Calculated properties

ZnInWOx glass (Zn:In:W = 68:24:8) by r2SCAN with HSE06's shift (remark: a learned potential made the glass) -> n at 633 nm 2.094
amorphous Ga95In5 oxide by r2SCAN with HSE06's shift (remark: a learned potential made the glass) -> n at 633 nm 1.907
Zn-Sn-O glass (cation ratio Zn:Sn = 62:38) by r2SCAN with HSE06's shift (remark: a learned potential made the glass) -> n at 633 nm 2.082
Si₀.₇₃₉N₀.₂₆₁:H glass (31 at.% H, ρ = 1.898 g/cm³) by r2SCAN with HSE06's shift (remark: a learned potential made the glass; this method failed a lab check: refractive index) -> n at 633 nm 2.830
zinc aluminum oxide glass (Al/(Zn+Al) = 0.21) by r2SCAN with HSE06's shift (remark: a learned potential made the glass) -> n at 633 nm 1.930
SnZnGaOx glass (Sn:Zn:Ga = 38:37:25) by r2SCAN with HSE06's shift (remark: a learned potential made the glass) -> n at 633 nm 2.030
SnMgOx glass (Sn:Mg = 70:30) by r2SCAN with HSE06's shift (remark: a learned potential made the glass) -> n at 633 nm 1.989